Pd2PtTe4 [C2/m, no. 12] was studied in r²SCAN, where its density of states at the Fermi level equals 0.47 per eV per atom.
Ca2BiO2(AsO4) [Cmc2_1, no. 36] was studied in r²SCAN, where its one-dimensional rms displacement of Ca atoms at 298 K equals 0.096 Å, its one-dimensional rms displacement of Bi atoms at 298 K equals 0.083 Å, its one-dimensional rms displacement of As atoms at 298 K equals 0.081 Å and its one-dimensional rms displacement of O atoms at 298 K equals 0.105 Å.
Na3Cr3VSe8 [R-3m, no. 166] was studied in r²SCAN, where its electron occupation of the 3d subshell per chromium atom equals 4.7, its EF-referenced center of mass of the occupied Cr 3d partial DOS equals -2.25 eV, its electron occupation of the 3d subshell per vanadium atom equals 3.6, its EF-referenced center of mass of the occupied V 3d partial DOS equals -1.97 eV, its electron occupation of the 4p subshell per selenium atom equals 4.8 and its EF-referenced center of mass of the occupied Se 4p partial DOS equals -2.78 eV.
Ti5Ru4Au [P4/mmm] was studied in r²SCAN, where its shear modulus μ equals 89.8 GPa, its elastic modulus equals 235 GPa, its Poisson coefficient equals 0.31, its D_calc equals 9.33 g/cm^3, its bulk modulus equals 206 GPa and its universal elastic anisotropy (AU) equals 0.25.
Within r2SCAN+U and HSE06, BaCuFeF7 [Cc] (remark: signs depend on the cell's orientation) is found to have a piezoelectric charge coefficient d31 of 2.3 pC/N, a piezoelectric charge coefficient d32 of 3.6 pC/N, a piezoelectric charge coefficient d33 of -7.9 pC/N and a piezoelectric charge coefficient d35 of 2.6 pC/N.
Within r²SCAN, Sr2RhIrAl4 [Amm2, no. 38] is found to have a strontium 4d density of states at the Fermi energy per eV per strontium atom of 0.37, a rhodium 4d density of states at the Fermi energy per eV per rhodium atom of 0.36, an iridium 5d density of states at the Fermi energy per eV per iridium atom of 0.40 and an aluminum 3p density of states at the Fermi energy per eV per aluminum atom of 0.42.
the La4IrPtAu2(10-1) surface [P2/m, no. 10] (outermost layer La, subsurface PtAu) was studied in r²SCAN, where its E_vac − EF equals 3.15 eV.
BaRhF5 [P2_12_12_1, no. 19] (T = 600 K) was studied in r²SCAN, where its 50% quantile of the κL-weighted phonon frequency distribution equals 42 cm^-1 and its 90% quantile of the κL-weighted phonon frequency distribution equals 115 cm^-1.